Computed values

## Gd2MoO6 in I41/acd
r²SCAN results
vibrational free energy (50 K): 64 meV/atom
vibrational free energy (100 K): 62 meV/atom
vibrational free energy (200 K): 51 meV/atom
vibrational free energy (298 K): 32 meV/atom
vibrational free energy (600 K): -63 meV/atom
vibrational free energy (1000 K): -244 meV/atom

## LaMg3Ni in P21/m
r²SCAN results
elastic constant (C44): 11.0 GPa
elastic constant (C55): 18.6 GPa
elastic constant (C66): 25.2 GPa
elastic constant (C15): 6.7 GPa
elastic constant (C25): 0.2 GPa
elastic constant (C35): -5.0 GPa

## BaSr2Ag6 in P6/mmm, point defect Li_{Ag}, substituted fraction x = 1/18
optPBE-vdW results
density of states within about 0.4 eV of the Fermi level: 0.424 states/eV per atom

## C16H22O8 in P-1, at 3 GPa
HSE06+D3(BJ) results
calculated smallest direct gap: 3.804 eV
hole mass (harmonic mean over directions): 2.305 m_e